DFT results

Q: What does DFT-HSE06 give for Sc3Ni2Zn (space group P4/mmm) (+2.4% biaxial strain in the (100) plane)?
A: The lowest optical phonon at the zone centre (negative if imaginary) is 88.73 cm⁻¹.

Q: What does DFT-r2SCAN give for titanium pyroarsenate (space group C2/c, monoclinic) (at T = 600 K)?
A: The cubic forces at classical thermal displacements percent of harmonic is 21, the four phonon percent of heat carrying phonons scattering is 19 and the tunnelling percent of conductivity is 22.

Task: estimate the r2SCAN+rVV10 result for Na2LiTaS4 (sodium lithium tantalum sulfide) (space group P-42m, tetragonal).
Answer: field gradient Vzz (Na) -1.11 ×10²¹ V/m², field gradient's asymmetry (Na) 0.16, quadrupole coupling size (Na) 2.78 MHz, highest NQR line (Na) 1.40 MHz, field gradient Vzz (Li) -0.04 ×10²¹ V/m² and field gradient's asymmetry (Li) 0.00

Task: estimate the r2SCAN+rVV10 result for an Au (111)/AlF3 (10−10) (rhombohedral trifluoride structure) stack (remark: this method failed a lab check: a work of adhesion's change between two substrates).
Answer: work of separation 0.200 J/m², work of adhesion (at most twice the metal's surface energy) 0.198 J/m² and contact angle 147 degrees

Q: What does r2SCAN+rVV10 give for Ag1 Cl2 I1 (space group C2/m, monoclinic)?
A: The field gradient Vzz (Ag) is 3.90 ×10²¹ V/m², the field gradient's asymmetry (Ag) is 0.60, the field gradient Vzz (I) is 191 ×10²¹ V/m², the field gradient's asymmetry (I) is 0.02, the quadrupole coupling size (I) is 3169 MHz and the highest NQR line (I) is 951 MHz.

Task: estimate the r2SCAN with HSE06 band edges result for the V_O defect in 6H-Ba4Ta2O9 (space group P6_3/m, hexagonal) (6h site at (0.47, 0.05, 0.25), under the most favorable growth conditions for the defect) (remark: From another starting structure this defect rearranged the whole cell, so a lower form exists, its energies are upper limits, and its levels may be wrong).
Answer: formation energy with Fermi level in mid gap -0.58 eV

Q: What does DFT-r2SCAN give for Mg5 S4 Te1 (space group I-4m2, tetragonal)?
A: The formation energy is -1.5 eV per atom.

Q: What does r2SCAN+rVV10 give for the (110) surface of ScSbSe (space group P4/nmm) (10.7 Å film) (remark: doubtful)?
A: The work function is 3.7 eV.

Task: estimate the r2SCAN with HSE06 band edges result for the H_i defect in palladium(II) selenide (space group P4_2/mbc, tetragonal).
Answer: transition level above valence band (+1/0) 0.91 eV and transition level below conduction band (+1/0) 0.01 eV

Q: What does SevenNet-l3i5 (machine-learned potential) give for Al2 Fe1 Ir2 Pd1 Ti2 (space group P-4m2, tetragonal) (-2% equibiaxial strain in (001)) (remark: without LO-TO splitting)?
A: The highest zone-center phonon frequency is 303 cm⁻¹.

Q: What does DFT-r2SCAN give for intermetallic ScNbNi2Sn2 (space group R3m, rhombohedral) (remark: signs depend on the cell's orientation)?
A: The piezoelectric strain coefficient (d15) is -2.7 pC/N, the piezoelectric strain coefficient (d22) is -2.3 pC/N, the piezoelectric strain coefficient (d31) is -0.6 pC/N and the piezoelectric strain coefficient (d33) is 0.5 pC/N.

Q: What does DFT-r2SCAN give for CuZn2MnSe4 (copper zinc manganese selenide) (space group I-42m, tetragonal)?
A: The electrons per atom (filled shells, Cu 3d) is 9.6, the band centre from the Fermi level (filled shells, Cu 3d) is -2.06 eV, the electrons per atom (filled shells, Zn 3d) is 10, the band centre from the Fermi level (filled shells, Zn 3d) is -6.78 eV, the electrons per atom (filled shells, Mn 3d) is 5.3 and the band centre from the Fermi level (filled shells, Mn 3d) is -2.96 eV.

Q: What does DFT-r2SCAN give for Mn5Sn7 (space group I4mm)?
A: The density is 7.20 g/cm³, the energy above competing phases is 79 meV/atom, the cohesive energy is 3.21 eV/atom and the states at Fermi level is 0.50 per eV per atom.

Q: What does DFT-r2SCAN give for intermetallic La2Zn5Ga3 (space group Ibam, orthorhombic)?
A: The formation energy is -0.5 eV per atom.

Task: estimate the DFT-r2SCAN result for SrCaMnS3 (space group Pnma).
Answer: energy above hull 63 meV/atom, cohesive energy 4.61 eV/atom and density 3.39 g/cm³

Q: What does DFT-HSE06 give for Ba2LuRhO6 (barium lutetium rhodium oxide) (space group Fm-3m, cubic)?
A: The calculated band gap is 1.0 eV.

Q: What does DFT-HSE06 give for the Mg_i defect in cubic scandium(III) oxide (remark: further charges may be stable)?
A: The emission width at 300 K (hole capture at charge +1) is 0.66 eV.

Q: What does DFT-HSE06 give for Nb2IrRh (space group P4/mmm)?
A: The calculated band gap is 0.0 eV.

Q: What does r2SCAN+rVV10 give for Cl6 Na1 Po1 Rb1 (space group P312, trigonal)?
A: The quadrupole coupling size (Cl) is 29.4 MHz and the highest NQR line (Cl) is 14.8 MHz.

Task: estimate the PBEsol+SOC result for intermetallic MgSn2Bi2 (space group R-3m, rhombohedral).
Answer: calculated band gap 0.0 eV

Task: estimate the r2SCAN+rVV10 and HSE06 result for K2PuCl6 (space group P-1).
Answer: highest polar longitudinal frequency 307 cm-1

Q: What does DFT-HSE06 give for the Pb_i defect in B2 O5 Pb2 (space group P1, triclinic) (remark: further charges may be stable)?
A: The transition level above valence band (+2/+1) is 2.15 eV, the transition level below conduction band (+2/+1) is 1.61 eV, the transition level above valence band (+1/0) is 2.69 eV and the transition level below conduction band (+1/0) is 1.07 eV.

Q: What does DFT-PBEsol give for C1 N1 Nb1 Ta1 (space group R-3m, rhombohedral) (uniaxial strain ε = +3.6% along [0001])?
A: The volume is 11 Å³ per atom.

Task: estimate the r2SCAN+U result for As1 Mo1 O4 (space group P2_1/c, monoclinic) (gap: HSE06, wavelength: 490, thickness: 500).
Answer: calculated Kane energy of the transition across the least direct gap 0.02 eV